r2SCAN+rVV10 with HSE06 band edges gives F on Se's site in Mg2Ga2SeS4 [P-3m1] a transition level above valence band (+1/0) of 1.31 eV and a transition level below conduction band (+1/0) of 0.03 eV. r2SCAN with HSE06 band edges gives a Mg_Nd center in LiTlNd2Mo4O16 [No. 15] (remark: further charges may be stable; 4f levels left out) a transition level above valence band (0/-1) of 1.01 eV and a transition level below conduction band (0/-1) of 2.80 eV. hybrid DFT (HSE06) predicts that the P_Si-Al_Si complex in sinoite (disilicon dinitride oxide) has a transition level above valence band (+1/0) of 0.22 eV, a transition level below conduction band (+1/0) of 6.39 eV, a transition level above valence band (0/-2) of 5.40 eV and a transition level below conduction band (0/-2) of 1.21 eV. r2SCAN+rVV10 with HSE06 band edges predicts that a S_i center in Rb3Pr3P4S16 [No. 2] (remark: 4f levels left out) has a transition level above valence band (+2/+1) of 0.31 eV, a transition level below conduction band (+2/+1) of 2.96 eV, a transition level above valence band (+1/0) of 0.71 eV, a transition level below conduction band (+1/0) of 2.56 eV, a transition level above valence band (0/-2) of 2.87 eV and a transition level below conduction band (0/-2) of 0.40 eV. r2SCAN+rVV10 with HSE06 band edges predicts that a H_i center in SrCa2P2 [No. 164] (remark: further charges may be stable) has a transition level above valence band (+1/-1) of 1.22 eV and a transition level below conduction band (+1/-1) of 1.10 eV. DD-RSH-CAM gives a V_O center in tellurite (tellurium dioxide) (8c site (0.21, 0.08, 0.67)) (remark: further charges may be stable) a transition level above valence band (+2/0) of 2.16 eV and a transition level below conduction band (+2/0) of 1.89 eV. r2SCAN with HSE06 band edges predicts that a C_B center in magnesium heptaboride (MgB7) [No. 74] (Wyckoff position 8h (0, 0.14, 0.38)) has a transition level above valence band (+1/0) of 2.11 eV and a transition level below conduction band (+1/0) of 0.05 eV. hybrid DFT (HSE06) gives interstitial Pt in ZnInGaO4 [R3m] a transition level above valence band (+4/+2) of 0.99 eV and a transition level below conduction band (+4/+2) of 2.03 eV. hybrid DFT (HSE06) gives a Se_Cd center in Cd2TeSe [No. 122] (remark: further charges may be stable) a transition level above valence band (+2/+1) of 0.08 eV, a transition level below conduction band (+2/+1) of 1.39 eV, a transition level above valence band (+1/0) of 0.24 eV, a transition level below conduction band (+1/0) of 1.22 eV, a transition level above valence band (0/-2) of 1.47 eV and a transition level below conduction band (0/-2) of 0.00 eV. hybrid DFT (HSE06) predicts that a H_i center in Ba2Y2O5 [No. 12] has a transition level above valence band (+1/-1) of 3.09 eV and a transition level below conduction band (+1/-1) of 1.26 eV. r2SCAN with HSE06 band edges gives Ni on V's site in LaV2O6(IO3) [Pbcm] (site 4c at 0.47 0.25 0) a transition level above valence band (0/-1) of 1.87 eV, a transition level below conduction band (0/-1) of 2.08 eV, a transition level above valence band (-1/-2) of 1.90 eV, a transition level below conduction band (-1/-2) of 2.05 eV, a transition level above valence band (-2/-3) of 3.06 eV and a transition level below conduction band (-2/-3) of 0.90 eV. hybrid DFT (HSE06) predicts that a H_i center in monoclinic aluminum niobate has a transition level above valence band (+1/0) of 4.10 eV, a transition level below conduction band (+1/0) of 1.02 eV, a transition level above valence band (0/-1) of 4.63 eV and a transition level below conduction band (0/-1) of 0.49 eV.